GaCu2BaS4 (space group I-42m) by r2SCAN -> energy above the convex hull 71 meV/atom, crystal binding energy relative to isolated atoms 4.04 eV per atom, total DOS at the Fermi energy 0.37 per eV per atom, Sommerfeld constant without mass enhancement 7.04 mJ/(mol K²), D_calc 4.54 g cm⁻³